Simulation summary

K2CdSiTe4 (space group Fmm2) by DFT (LDA) (remark: doubtful: it includes the strain energy of another functional's geometry) → ΔE relative to the I-42m ordered structure (100% unlike pairs) 25.84 meV per atom